DFT results

| Compound | Space group | Case | Method | γ [mJ/(mol K²)] |
|---|---|---|---|---|
| PdPtSb₂ | P3̄m1, trigonal | - | PBEsol+DMFT | 4.384 |
| Sc₂Ni₂Zn | Immm, orthorhombic | pressurized to 6 GPa | PBEsol+DMFT | 7.625 |